Calculated properties

r2SCAN run on Ti₃InGa₂ [P4/mmm] finished: Bader partial charge averaged over Ti sites = 0.92 e, Bader partial charge averaged over In sites = -0.77 e, Bader partial charge averaged over Ga sites = -1.00 e
r2SCAN run on Fr₂NaIrF₆ [Fm3̄m] finished: energy above the convex hull = 2 meV atom⁻¹, crystal density = 7.34 g/cm^3, SOC-corrected formation energy = -2.502 eV/atom
r2SCAN run on Ta₁₀Al₆B [P3̄1m] finished: reflectance at 450 nm = 52 %, reflectance at 550 nm = 54 %, reflectance at 633 nm = 57 %, reflectance at 650 nm = 57 %
r2SCAN run on Ag₂ZrAl [Fm3̄m] finished: ε_2 at 3 eV excluding the intraband (Drude) term = 12, ε_2 at 5 eV excluding the intraband (Drude) term = 9.9
r2SCAN run on Ta₃Ir₄Ga [Pmmm] finished: principal EFG component V_zz at the Ga site = 5.71 ×10²¹ V/m², EFG asymmetry (Ga) = 0.62, size of the Ga NMR quadrupolar coupling C_Q = 23.6 MHz, highest zero-field quadrupole resonance frequency of the Ga nuclei = 12.5 MHz
r2SCAN run on AgZn₂GaAl [P2₁/m] finished: per-atom electron population of the occupied Ga(4p) states = 2.6, occupied Ga 4p band center relative to the Fermi level = -3.31 eV, per-atom electron population of the occupied Al(3p) states = 2.5, occupied Al 3p band center relative to the Fermi level = -3.92 eV
r2SCAN run on RbSrPdF₆ [Imma] finished: hole effective mass along the b axis = 1.6 m_0
HSE06 run on CaCr2F10 [C2] finished: computed E_g^dir = 3.47 eV
LDA run on ordered Hg₀.₅Zn₀.₅S [P6₃mc] finished: Θ_D (elastic) = 232.2 K
r2SCAN run on Ga₂Ti₂O₇ [P2₁/c] finished: electron DOS effective mass = 6.9 m_0, effective conduction band density of states (300 K) = 4.6e+20 cm^-3, energy separation to the next conduction band = 0.04 eV, hole effective mass m_p* = 1.8 m_0, density of states effective mass of holes = 2.4 m_0, N_V (300 K) = 9.1e+19 cm^-3
r2SCAN run on YPt₂Zn₃ [P6/mmm] finished: average Bader volume of Y = 16.1 Å3, average Bader volume of Pt = 21.6 Å3, average Bader volume of Zn = 14.2 Å3
r2SCAN+rVV10 run on In(TeO₃)Br [P2₁/c] finished: principal EFG component V_zz at the In site = -8.50 ×10²¹ V/m², EFG asymmetry (In) = 0.99, size of the In NMR quadrupolar coupling C_Q = 159 MHz, highest zero-field quadrupole resonance frequency of the In nuclei = 24.2 MHz, principal EFG component V_zz at the Te site = -47.9 ×10²¹ V/m², EFG asymmetry (Te) = 0.03